Simulation summary

## Mo2O11Ta2 (0001) in #166, top layer O, then Mo
r2SCAN+rVV10 results
surface energy σ: 0.26 J/m2

## Y5PdSb2 in Pnma
r2SCAN+rVV10 results
enthalpy of formation: -0.97 eV atom⁻¹

## CaCrLaMoO6 in #7
r2SCAN+U results
Pugh's ductility index (B/G): 2.20
longitudinal sound velocity vL: 7.13 km s⁻¹
shear wave velocity: 3.80 km s⁻¹
average speed of sound: 4.24 km s⁻¹
Debye temperature TD: 552 K
κL,min: 1.6 W/mK

## half-Heusler ErPdSb, negative charge carriers (e⁻)
r2SCAN+SOC results
remark: The undoped crystal's own electrons and holes change the coefficient by 10 μV/K or more up to 10¹⁸ per cm³ at 300 K, up to 10²⁰ at 600 K and up to 10²⁰ at 900 K, and the second set's often at heavier doping and lower temperature too. Those values, of which some even have their sign reversed, hang on the gap, and on giving electrons and holes the same relaxation time. In the DFT code and without spin-orbit coupling, HSE06 gives these bands a gap of 0.43 eV
(PF/τ)_max (300 K): 22 ×10¹⁰ W/(m K² s)
(PF/τ)_max (600 K): 54 ×10¹⁰ W/(m K² s)
(PF/τ)_max (900 K): 90 ×10¹⁰ W/(m K² s)

## F3OV in #14
r2SCAN+rVV10 results
Pugh's ductility index (B/G): 1.42
longitudinal sound velocity vL: 3.53 km s⁻¹
shear wave velocity: 2.13 km s⁻¹
average speed of sound: 2.35 km s⁻¹
Debye temperature TD: 301 K
κL,min: 0.80 W/mK

## BiGe2ScTe5 in #156, (0001)-plane biaxial strain: -3%, cell clamped out of plane
evGW0@r2SCAN results
calculated direct band gap: 0.757 eV

## chalcopyrite AgInS2 in #122
hybrid DFT (HSE06) results
lattice parameter a: 5.914 angstrom
unit cell dimension c: 11.351 angstrom
lab value: a = 5.828, c = 11.19 Å (chalcopyrite, 298 K, low-temperature form)

## ZnO(10-10) on a monoclinic HfZrO4(001) [ferroelectric hafnia (100)] substrate, coincidence cell 3
r2SCAN+rVV10 with HSE06 band edges results
valence-band edge of ZnO above that of HfZrO4: 1.23 eV
conduction-band edge of ZnO above that of HfZrO4: -1.97 eV

## MgO5SiTi in #1
DFT (r2SCAN) results
average Bader volume of Mg: 5.3 Å^3
average Bader volume of Ti: 6.7 Å^3
average Bader volume of Si: 2.8 Å^3
average Bader volume of O: 14.0 Å^3

## PtV4 in #12
MACE-MPA-0 (machine-learned potential) results
G_VRH: 74.56 GPa
Hill Young's modulus EH: 200.1 GPa
Poisson's ratio (Voigt–Reuss–Hill average): 0.342
speed of sound (longitudinal, polycrystalline): 5.687 km s⁻¹
vt (polycrystal): 2.786 km s⁻¹
elastic Debye temperature θD: 388.5 K

## I3OPa in #12
r2SCAN+rVV10 results
energy above the hull (EAH): 0.0 meV per atom
atomization energy per atom: 4.71 eV atom⁻¹
ρ: 5.99 g/cc
ΔEf with SOC: -1.909 eV atom⁻¹

## GeHSe in #71
r2SCAN+rVV10 shifted to the HSE06 gap results
calculated onset energy in excess of the band gap Eg: 0.08 eV
direct absorption onset at α = 10 μm⁻¹: 1.62 eV
ideal solar cell efficiency for a 0.5 μm thick absorber with direct absorption only: 30.9 %

## CoCuNi2 in #47
DFT (r2SCAN) results
cell volume per atom: 10.8 Å3/atom

## kosmochlor (CrNaO6Si2), neutral sodium antisite on the chromium site, 40-site supercell
hybrid DFT (HSE06) results
calculated width of the largest electronic gap close to EF: 1.612 eV
calculated E_gap (HOMO-LUMO): 1.314 eV
cell spin magnetic moment: 7 μB
largest single-site spin moment (m_max): 2.490 μB

## BiSnSbO6 in P-31c, at 600 K
DFT (r2SCAN) results
50% thermal conductivity accumulation frequency: 62 1/cm
90% thermal conductivity accumulation frequency: 340 1/cm

## Bi3MoPRe in #8
MGGAC results
DOS within ~0.2 eV of EF: 0.615 states/eV per atom